DFT results

LaFe₂P₂ in I4/mmm | DFT (r2SCAN) | total magnetic moment per formula unit: 0.00 μB
RhIrO₄ in P2/c | DFT (r2SCAN) | total magnetic moment per formula unit: 0.00 μB
V₁₁Se₁₆ in P-1 | DFT-PBEsol (remark: the magnetic order is undecided) | total magnetic moment per formula unit: 1.40 μB
Ta3Ni4Be3Si2 in C2/m | DFT (r2SCAN) | total magnetic moment per formula unit: 0.00 μB